According to r²SCAN+rVV10, a film of MoO2(10-1) [P2_1/c] on AlSb(110) [F-43m] has a shortest film–substrate distance of 1.73 Å and an interface dipole potential of 0.309 eV. At the r2SCAN level, NbO12P3Ti in R3c, No. 161 shows a cell volume per atom of 13.9 Å³/atom. According to PBEsol, CrNi7 in Fm-3m, No. 225 has a density of states within about 0.2 eV of the Fermi energy of 1.685 states/eV per atom, a spin polarization near E_F of -19.82 % and a maximum local spin moment of 1.852 μ_B. According to r2SCAN, BaIr2GaAs in I4mm has a Ba 5p orbital occupancy per atom of 6.0, an occupied Ba 5p band center relative to the Fermi level of -13.83 eV, an Ir 5d orbital occupancy per atom of 8.0, an occupied Ir 5d band center relative to the Fermi level of -2.99 eV, a Ga 4s orbital occupancy per atom of 1.4 and an occupied Ga 4s band center relative to the Fermi level of -6.64 eV.